Calculated properties

DFT (PBEsol) run on Cs2LiBiCl6 in P4/mmm finished: volume of the unit cell (10 atoms) = 308.9 Å³
EAM (force field) run on Pt4AuNi5 in P4/mmm finished: cell volume V = 129.0 Å³, number of atoms in the cell = 10, volume per atom = 12.90 Å³
r2SCAN meta-GGA run on Ce2GaAl5 in Amm2, No. 38 finished: volume of the conventional unit cell = 337.6 Å³, number of atoms in the cell = 16
HSEsol run on Li4SeS4 in C2/m, No. 12 finished: cell volume V = 812.5 Å³, number of atoms in the cell = 36, volume per atom = 22.57 Å³
SevenNet-0+D3(BJ) (machine-learned potential) run on ScGaAl2O6 in Cm finished: unit cell volume = 199.3 Å³, number of formula units Z = 2
DFT (PBEsol) run on Ge2STe in R-3m, No. 166 finished: volume of the conventional unit cell (hexagonal axes) = 266.5 Å³, number of formula units Z = 3
r2SCAN+rVV10 run on Pt2MoS4Se2 in P-6m2, No. 187 finished: cell volume = 182.1 Å³, number of formula units Z = 1, volume per atom = 20.23 Å³
r2SCAN+rVV10 run on BaIn2O4 in P21/c, No. 14 finished: cell volume = 819.3 Å³, number of formula units Z = 8
r2SCAN meta-GGA run on Ba5Nb5O14 in P2/m finished: unit-cell volume (Z = 1) = 344.4 Å³
PET-OMAD-S (machine-learned potential) run on cinnabar-type mercuric telluride finished: unit-cell volume = 179.2 Å³, number of atoms in the cell = 6
rSCAN run on AuGaSe2 in P42/m, No. 84 finished: volume of the conventional unit cell (Z = 2) = 248.9 Å³, volume per atom = 31.12 Å³
DFT (PBEsol) run on MnCdTe2 in R3m, No. 160 (remark: not the ground state) finished: unit cell volume (hexagonal axes, 12 atoms) = 387.1 Å³